Nb2CAs MAX phase (P6_3/mmc, No. 194) by PBEsol => softest optical mode frequency at q = 0 (negative if unstable) 114.9 cm⁻¹
Pt2SSeTe2 (P3m1, No. 156), freestanding sheet, 3 layers by PBE+D3(BJ) => cleaving energy 0.9 J/m2
Al2Cu (P-3m1, No. 164), on the lattice of NiAl2 by r2SCAN => calculated energy gap 0.0 eV [measured: unstrained Al2Cu (Al2Cu type, I4/mcm): band gap = 0 eV (a metal, no gap)]
InAuSc (P-62m, No. 189) by r2SCAN => formation energy from the elements -0.7 eV per atom
YBH4Br2 (C2/c, No. 15) by derived from G0W0 with the Bethe-Salpeter equation (from r²SCAN) => calculated absolute offset of the optical energy gap from 4.4 eV 0.73 eV
MgAlCrO4 (Imma) by r²SCAN+U => V/N 10 Å3/atom
MoHfGaAlO8 (Cm, No. 8), -2.4% biaxial strain in the (010) plane by vdW-DF-C09 => energy difference ΔE with respect to the unstrained lattice 15.36 meV per atom, average of the two in-plane principal stresses (tension taken as positive) -8.554 GPa
WS2, freestanding sheet, two layers, turned 180°, S over W by r²SCAN+rVV10 => calculated energy gap 1.6 eV
GaMnLa (P4/nmm, No. 129) by r2SCAN => net magnetic moment μ 0.0 μ_B/atom
TaNbN2 (P-3m1, No. 164), on the lattice of HfTaN2 by PBEsol => ρλ perpendicular to the c-axis 13.27 10⁻¹⁶ Ω m², ρλ along the c-axis 16.91 10⁻¹⁶ Ω m²
CuCa2O3 (Immm, No. 71) by HSE06+D3 => largest atom-resolved magnetic moment 0.64 μB, net magnetization 0.00 T [measured: ordered moment = 0.1 μB (for Cu, approximate value)]
B1 YTe by r2SCAN => net magnetic moment μ 0.0 μ_B/atom
ULi3O4 (Pm-3m, No. 221) by r²SCAN+U => formation energy from the elements -2.6 eV per atom
PaCI (P4/nmm) by HSE06 => calculated energy gap 1.7 eV
Bi2TlNaK2 (Ibam, No. 72) by r²SCAN+rVV10 => density 5.54 g cm⁻³, ΔE vs. competing phases 0 meV per atom, cohesive energy 2.16 eV per atom
BaPdTe2 (Cmcm) by r²SCAN+rVV10 => net magnetic moment μ 0.0 μ_B/atom